DFT results

r2SCAN+rVV10 run on monoclinic AsSe2 [C2] finished: magnetic moment per formula unit = 0.00 μB
r2SCAN+rVV10 run on tetragonal Ba2InO4 [I4/mmm] finished: magnetic moment per formula unit = 1.00 μB
r2SCAN+rVV10 run on Ho2CrO2S4 [P-3m1] (remark: 4f moments left out; the magnetic order is undecided) finished: magnetic moment = 3.00 μB per formula unit
r2SCAN+U run on orthorhombic Sr3NiO3(O2) [Pmm2] finished: magnetic moment = 0.00 μB per formula unit
r2SCAN+rVV10 run on rhombohedral ScAl3C3 [R3m] finished: total magnetic moment = 0.00 μB per formula unit
r2SCAN run on tetragonal BaHfN2 [P4/nmm] finished: magnetic moment per formula unit = 0.00 μB
r2SCAN run on Ca2InO(OH)3 [R3m] finished: net magnetic moment = 0.00 μB/formula unit
r2SCAN run on orthorhombic Li4PdN2 [Immm] finished: total spin moment = 0.00 μB per formula unit
LAK run on tetragonal Fe4Pt2Pd2GaSi2Ge [I4mm] (remark: another spin order may be lower) finished: net moment per formula unit = 9.47 μB
r2SCAN+rVV10 run on PtS-type platinum monoxide finished: magnetic moment per formula unit = 0.00 μB
HSE06 run on orthorhombic BaMoSiO6 [Fddd] finished: total spin moment per formula unit = 0.00 μB
PBEsol run on tetragonal SmAsSe [P4/nmm] (remark: another spin order may be lower) finished: net magnetic moment = 5.10 μB per formula unit
WC run on hexagonal manganese(II) telluride [P6_3/mmc] finished: magnetic moment = 0.00 μB per formula unit
MS-PBEl run on CaFeSn [P4/nmm] (remark: other calculations of this phase find no net moment) finished: magnetic moment = 2.62 μB/formula unit
r2SCAN run on tetragonal Y2TaIr2PtSb3 [I-4m2] finished: total magnetic moment = 0.00 μB/formula unit
BEEF-vdW run on tetragonal niobia [P4_2/m] finished: net magnetic moment = 0.00 μB/formula unit